1. Mg3CdI8 (R-3m): r²SCAN+rVV10 formation energy -1.09 eV per atom
2. charge-disproportionated CaFeO3 (10-1) surface, terminated by 2 O, with O beneath: DFT-r2SCAN surface energy 1.04 J/m²
3. ordered Hf0.5Ti1.5As (I4mm, no. 107): DFT-r2SCAN field gradient Vzz (Hf) -18.0 ×10²¹ V/m², field gradient's asymmetry (Hf) 0.00, quadrupole coupling size (Hf) 1469 MHz, highest NQR line (Hf) 315 MHz
4. monoclinic ZrO2 (P21/c, no. 14), tantalum–germanium defect pair (Ta_Zr–Ge_Zr): PBE0 (remark: some electrons of Ge_Zr–Ta_Zr(-2) may be the host's own) binding energy (positive if they attract) (Ge_Zr(-2) + Ta_Zr(0) → Ge_Zr–Ta_Zr(-2)) 0.12 eV
5. Cs2MnICl6 (I4/mmm, no. 139): r²SCAN+U+rVV10 mean electron effective mass 0.39 electron masses
6. Hf2Ge(101)/Ca2Ga2O5(110) interface: r²SCAN+rVV10 shortest distance across 2.00 Å, interface dipole 1.14 eV
7. hafnium cobalt silicide HfCoSi (P4/nmm, no. 129), (100)-oriented surface, 5.5 Å film: BEEF-vdW density of states within about 0.2 eV of the Fermi level 1.016 states/eV per atom
8. YTiSbO6 (P312, no. 149): DFT-r2SCAN volume 12.5 Å³ per atom
9. InSiTe (R-3m), interstitial H: r²SCAN+rVV10 with HSE06 band edges transition level above valence band (+1/-1) 0.30 eV, transition level below conduction band (+1/-1) 0.60 eV
10. Hf8C3N3S2 (P-3m1, no. 164): DFT-r2SCAN reflectance (450 nm) 47 %, reflectance (550 nm) 59 %, reflectance (633 nm) 63 %, reflectance (650 nm) 64 %
11. scandium zirconium tin nitride Sc4Zr2Sn3N3 (C2/c, no. 15): DFT-r2SCAN states at Fermi level with spin-orbit coupling 0.33 per eV per atom
12. VNiPd6 (P4/mmm): DFT-r2SCAN formation energy -0.15 eV per atom